DFT results

r2SCAN+rVV10 run on monoclinic Ca4SiI4 in #12 finished: average Bader volume of Ca = 15.3 Å³, average Bader volume of Si = 47.0 Å³, average Bader volume of I = 50.7 Å³
r2SCAN run on AgBi2O4 in P4/ncc finished: electron eff. mass (ab plane) = 3.6 mₑ, electron effective mass along the c axis = 3.9 mₑ
r2SCAN run on tetragonal Mo5Si3 in #140 finished: electronic density of states near the Fermi level (within about 0.4 eV) = 0.610 states/eV per atom
HSE06 run on 3C-SiC in F-43m, Cu on Si's site finished: 300 K emission peak width (FWHM) for capture of a VBM hole by the -1 charge state = 0.35 eV
r2SCAN+rVV10 run on CsIn2Sn2Cl7 in Imm2 finished: a-axis hole effective mass = 0.25 mₑ, hole effective mass along [001] = 1.4 mₑ
r2SCAN+rVV10 run on triclinic C14H17N3O5 in #2 finished: VB1–VB2 splitting = 0.04 eV
r2SCAN + SOC run on tetragonal SrCu2O4 in #88 (remark: The undoped crystal's own electrons and holes change the coefficient by 10 μV/K or more up to 10¹⁸ per cm³ at 600 K and up to 10¹⁹ at 900 K, and the second set's often at heavier doping and lower temperature too. Those values, of which some even have their sign reversed, hang on the gap, and on giving electrons and holes the same relaxation time. r2SCAN usually makes a gap too narrow. HSE06 gives these bands a gap of 2.30 eV; The holes are so heavy that they may hop rather than move in bands, which the calculation assumes) finished: intrinsic Seebeck coefficient along the a axis at 600 K = -291 μV K⁻¹, intrinsic Seebeck coefficient along the a axis at 900 K = -149 μV K⁻¹, c-axis Seebeck coefficient α_c (undoped, T = 600 K) = -221 μV K⁻¹, c-axis Seebeck coefficient α_c (undoped, T = 900 K) = -129 μV K⁻¹
r2SCAN+rVV10 run on M-NdNbO4 (010)/anosovite-type Ta3N5 (110) finished: work of separation = 1.44 J/m^2, shortest interatomic distance across the interface = 2.07 Å, interfacial dipole = -1.00 eV
r2SCAN+rVV10 with HSE06 band edges run on monoclinic AsS2 in #4, H interstitial defect, under the most favorable growth conditions for the defect (remark: further charges may be stable) finished: defect formation energy with E_F halfway between the VBM and CBM = 1.19 eV
r2SCAN run on orthorhombic Rh5AgSn2 in #55 finished: adsorption energy of H2O calculated with the r²SCAN functional = -0.41 eV, adsorption energy of NH3 calculated with the r²SCAN functional = -0.87 eV, H2O adsorption energy minus NH3 adsorption energy with the r2SCAN meta-GGA functional = 0.45 eV
r2SCAN+rVV10 shifted to the HSE06 gap run on Sr2CdP2 in Cmc21 finished: n(0) = 2.84, electronic part of the relative permittivity (ε_el) = 8.05, real part of the complex refractive index at 589 nm = 3.34, static electronic birefringence = 0.032, birefringence value (Δn) at λ = 589 nm = 0.114, lowest photon energy with direct absorption coefficient α_dir ≥ 1 μm⁻¹ = 1.87 eV
r2SCAN+rVV10 run on KLiScCl5 in C2/c finished: magnitude of C_Q(Li) = 0.037 MHz, highest nuclear quadrupole resonance frequency of lithium = 0.019 MHz, electric field gradient V_zz at Sc = 1.69 ×10²¹ V/m², EFG asymmetry parameter η at the Sc site = 0.10, magnitude of C_Q(Sc) = 9.00 MHz, highest nuclear quadrupole resonance frequency of scandium = 1.93 MHz